| crystal | space group | system | functional | result |
|---|---|---|---|---|
| Ni15CuAl4 | P4/mmm | - | r²SCAN + spin-orbit coupling | total spin magnetisation (μ₀M_spin) 0.30 T |
| ordered AlP0.75As0.25 | No. 160 | at 6 GPa | GFN1-xTB (tight binding) | atomic volume 20 Å3/atom |
| Au3SbS3 | No. 161 | - | HSE06 + spin-orbit coupling | intrinsic electrical conductivity in the a direction divided by the relaxation time at 900 K 5.2e-05 ×10¹⁸ per Ω m s; σc/τ (undoped, 900 K) 6.2e-05 ×10¹⁸ per Ω m s |
| TiWMn2 | No. 123 | - | r²SCAN | real relative permittivity (n² − k²) at 633 nm 20; ε2 at 633 nm 45 |